Simulation summary

crystal, symmetry, case, expt., method, remark, result
orthorhombic Pu₂NSCl₂, Pmc2₁, -, -, r2SCAN+rVV10, -, energy above hull 95 meV/atom; cohesive energy 5.04 eV/atom; density 7.42 g/cm³; formation energy with spin-orbit coupling -2.052 eV/atom
hexagonal YCu₃Zn₂, P6/mmm, -, -, DFT-r2SCAN, -, field gradient Vzz (Zn) -4.65 ×10²¹ V/m²; field gradient's asymmetry (Zn) 0.00; quadrupole coupling size (Zn) 13.7 MHz; highest NQR line (Zn) 4.12 MHz
rhombohedral Rb₂KHg₃Bi₂, R3̄m, -, -, SCAN, -, density of states within about 0.2 eV of the Fermi level 0.685 states/eV per atom
Be2Si2As3P, C2, -, -, DFT-r2SCAN, -, calculated least direct gap 1.33 eV
cubic Mn₃Ga, Fm3̄m, "double counting: fixed, bands: pbesol, kelvin: 600", -, PBEsol+DMFT at 600 K with a fixed double counting, -, "magnetic ions' share of the states at the poorer edge of the gap by DMFT, taken as 0 if there is no gap or a wide band sets it 0.00 %; mean lasting moment of the Mn atoms by DMFT 3.31 μB"
orthorhombic Mo₂C (101) on top of cubic InTe (110), -, -, -, r2SCAN+rVV10, -, work of separation 2.22 J/m²; shortest distance across 2.38 Å; contact potential -0.41 eV
hexagonal Ti₅In, P6̄2m, +0.5% (0001) biaxial strain, -, DFT-PBEsol, -, lowest optical phonon at the zone centre (negative if imaginary) 117.0 cm⁻¹
FeTc2F8, P-1, -, -, r2SCAN+U, -, energy above hull 14 meV/atom; density 4.48 g/cm³
orthorhombic ScZrSe₂, Imm2, -, -, DFT-r2SCAN, -, interband ε2 (0.5 eV) 19; interband ε2 (0.75 eV) 18; interband ε2 (1 eV) 13; interband ε2 (1.25 eV) 14; interband ε2 (1.5 eV) 14; interband ε2 (2 eV) 13
Sr2PdCuN, P4/mmm, -, -, DFT-r2SCAN, -, mean Bader charge (Sr) 1.37 e; mean Bader charge (Pd) -1.33 e; mean Bader charge (Cu) 0.19 e; mean Bader charge (N) -1.61 e
monoclinic CsAlP₂Se₃S₄, C2, -, -, r2SCAN+rVV10, -, calculated band gap 2.33 eV
tetragonal CuMnTe₂, P4̄m2, -, -, r2SCAN+rVV10, -, colour CIELAB (L*) 54; colour CIELAB (a*) -12; colour CIELAB (b*) -7; colour CIELAB (C*) 14
orthorhombic YTiSi, Pnma, -, -, DFT-r2SCAN, -, calculated band gap 0.00 eV
rhombohedral Fr₂LiPd₃F₁₂, R3̄m, -, -, DFT-r2SCAN, -, energy above hull 13 meV/atom; density 5.59 g/cm³; formation energy with spin-orbit coupling -2.077 eV/atom
SrAlSiN3, P21, -, -, "G0W0@r2SCAN, before the exciton", -, "calculated band gap by G0W0, before the exciton 5.36 eV"
rhombohedral Ir₃S₈, R3̄, "V_Ir⁰ center, Ir-rich limit", -, DFT-r2SCAN, -, formation energy 1.51 eV
trigonal SrFe₂F₆, P3̄1m, -, -, DFT-r2SCAN, doubtful: the result may have an error that comes from the set-up or the analysis, lowest optical phonon at the zone centre (negative if imaginary) -939.0 cm⁻¹
orthorhombic Gd₃ReO₇, Cmcm, -, -, DFT-r2SCAN, -, mean spins with what they induce (Re) 2 μB
NaHCl2, Pnnm, -, -, DFT-HSE06, -, volume 21.5 Å³ per atom
ZrFe5Ga7, Cm, "neutral Zr-on-Fe antisite (next to 4 Fe and 6 Ga), 26-atom cell", -, PBEsol+DMFT, -, largest lasting moment of a d shell in the paramagnet 1.413 μB; largest instantaneous moment of a d shell 2.136 μB
monoclinic NaAl(SO₄)₂ (sodium aluminum sulfate), C2/m, -, density 2.85 g/cm³ (monoclinic), r2SCAN+rVV10, -, density 2.97 g/cm³; energy above competing phases -8 meV/atom; cohesive energy 4.88 eV/atom
orthorhombic Mo₅B₆, Cmmm, -, -, DFT-r2SCAN, -, shear modulus 203 GPa; Young's modulus 505 GPa; Poisson ratio 0.24; density 8.35 g/cm³; hydrostatic bulk modulus 324 GPa; universal anisotropy index 0.09
monoclinic CsAlSe₂, C2/c, -, -, r2SCAN+D3(BJ)-ATM, -, mean electronic relative permittivity 3.630; long-wavelength refractive index (mean over directions) 1.905
"tetragonal ZnF₂ (100)/tetragonal SnO₂ (110) junction, fit 4", -, -, -, r2SCAN+rVV10 with HSE06 band edges, -, valence offset (film less substrate) -1.00 eV; conduction offset (film less substrate) 2.30 eV